Simulation summary

Y$_{2}$Co$_{6}$Al$_{3}$B (space group P$\bar{6}$m2, No. 187), -3% uniaxial strain along [0001] by MACE-MPA-0 (machine-learned potential) -> average volume per atom 13.8 Å³ per atom
Ca$_{4}$LaBiTa$_{2}$O$_{12}$ (10$\bar{1}$4) (space group R3, No. 146) by r2SCAN -> E$_{surf}$ 0.96 J m⁻²
MgSO$_{4}$ (space group Cmcm, No. 63), Mg$_{i}$ by HSE06 (remark: further charges may be stable) -> (2+/0) charge transition level above the VBM 4.85 eV, (2+/0) charge transition level below the CBM 2.94 eV
cubic cobalt disilicide (111)/tetragonal zirconia(101) stack by r2SCAN+rVV10 -> shortest interfacial contact distance 1.72 Å, interface dipole Δ 1.17 eV
tetragonal NiZn by r2SCAN+rVV10 -> E$_{f}$ -0.26 eV per atom
AgTiF$_{6}$ (space group P$\bar{1}$, No. 2) by r2SCAN+U -> crystallographic density D$_{x}$ 4.03 g/cm^3, formation energy with respect to competing phases -7 meV per atom
half-Heusler LiCdP (space group F$\bar{4}$3m, No. 216) by AM05 -> E$_{f}$ -0.45 eV per atom
SrCaLaBiO$_{6}$ (space group P$\bar{4}$n2, No. 118) by r2SCAN -> nearest-neighbour Bi–O distance 2.07 Å, nearest-neighbour Ca–O distance 2.20 Å, nearest-neighbour La–O distance 2.49 Å, nearest-neighbour Sr–O distance 2.66 Å